Computed values

## C2H5Cu2N5O5S (space group P21/c)
r²SCAN+rVV10 shifted to the HSE06 gap results
long-wavelength refractive index: 1.81
high-frequency dielectric constant: 3.27
optical constant n at 589 nm: 1.87
double refraction at long wavelengths: 0.221
birefringence at 589 nm: 0.261
νd: 15

## Mg(ClO₃)₂·6H₂O (space group P2₁/c, monoclinic)
r²SCAN+rVV10 results
mh* along c: 4.3 m₀
m*h,b: 17 m₀

## BiLuO₃ (space group R3c, rhombohedral)
DFT-r2SCAN results
remark: signs depend on the cell's orientation
piezoelectric constant d15: -137 pC/N
piezoelectric constant d22: -57.1 pC/N
piezoelectric constant d31: -15.1 pC/N
piezoelectric constant d33: -19.9 pC/N

## WPd9Zn2 (space group P4/mmm)
DFT-r2SCAN results
maximum ρλ over the transport axes: 25.0 ×10⁻¹⁶ Ω m²

## F₄MoO₂Rb₂ (space group Ama2, orthorhombic), O antisite on the F site (O_F), crystallographic site 4b, atomic coordinates (0.25, 0.02, 0.46)
r²SCAN with HSE06 band edges results
remark: further charges may be stable
transition level ε(0/-) measured from the VBM: 2.27 eV
transition level ε(0/-) measured down from the CBM: 2.85 eV

## Cu₆Sc₁₂Sn (space group Im3̄, cubic)
DFT-r2SCAN results
unscreened Drude plasma energy: 1.80 eV
first (lowest) plasmon energy: 13.20 eV
plasmonic quality factor −ε1/ε2 at 633 nm: 0.24
opaque-surface solar absorptance α_sol: 43 %
fraction of daylight transmitted by a 10-nm-thick film: 27 %
average interband dielectric loss factor ε″ over the 800–2500 nm band: 39

## ilmenite NaO₃Sb, positive charge carriers (holes)
r²SCAN with spin–orbit coupling results
remark: The holes are so heavy that they may hop rather than move in bands, which the calculation assumes
thermopower at 600 K for a doping level of 1e+18 cm⁻³: 898 μV/K
thermopower at 600 K for a doping level of 1e+19 cm⁻³: 700 μV/K
thermopower at 600 K for a doping level of 1e+20 cm⁻³: 502 μV/K
thermopower at 600 K for a doping level of 1e+21 cm⁻³: 304 μV/K

## CdO₆Rb₂Se₂ (space group R3̄m, rhombohedral), F-on-O substitution (F_O)
r²SCAN with HSE06 band edges results
transition level ε(+/0) measured from the VBM: 2.50 eV
transition level ε(+/0) measured down from the CBM: 2.94 eV
transition level ε(0/-) measured from the VBM: 3.53 eV
transition level ε(0/-) measured down from the CBM: 1.91 eV

## Ba₂F₆OTi (space group Cc, monoclinic)
DFT-HSE06 results
high-frequency dielectric constant: 2.58
wavenumber of the lowest optical phonon at the Γ point: 59 cm^-1
frequency of the highest optical mode at the Γ point (LO–TO splitting included): 947 cm^-1

## Cs₂S₅ (space group P2₁2₁2₁, orthorhombic)
r²SCAN+rVV10 and r²SCAN results
elastic constant C11: 24.7 GPa
elastic constant C12: 8.3 GPa
elastic constant C13: 9.4 GPa
elastic constant C22: 32.5 GPa
elastic constant C23: 7.4 GPa
elastic constant C33: 22.0 GPa

## H₂LaMgP (space group P4mm, tetragonal)
r²SCAN shifted to the HSE06 gap results
computed absorption edge offset above Eg: 0.22 eV
direct absorption edge (α = 10 μm⁻¹): 2.34 eV
linear absorption coefficient (direct transitions, 589 nm): 5.1 per μm
η_max of an ideal 0.5 μm thick solar cell (direct transitions only): 21.1 %

## Ba₂Se₂SiTe₂ (space group P2₁/m, monoclinic)
r²SCAN+rVV10 results
Si–Se nearest-neighbor distance: 2.27 angstrom
Si–Te nearest-neighbor distance: 2.51 angstrom
Ba–Se nearest-neighbor distance: 3.30 angstrom

## GeMnSr (space group P4/nmm, tetragonal)
r²SCAN with spin–orbit coupling results
magnetocrystalline anisotropy K: 0.37 MJ/m³
magnetocrystalline anisotropy energy: 0.17 meV per magnetic atom

## AuBa₂Bi₃Pd₄ (space group P4̄m2, tetragonal), using the Ba₂Pd₄AuSb₃ cell parameters
DFT-r2SCAN results
mean nearest-neighbour distance: 2.862 angstrom
mean distance between the Bi site and its first-shell neighbors: 2.713 angstrom

## AgAuZn₄ (space group F4̄3m, cubic)
DFT-r2SCAN results
formation enthalpy: -0.09 eV/atom

## Zr3CdO (space group Cmcm), spin-orbit: if heavy
r²SCAN with the coupling to phonons results
Sommerfeld constant from r2SCAN with any spin-orbit coupling correction included: 8.92 mJ/(mol K²)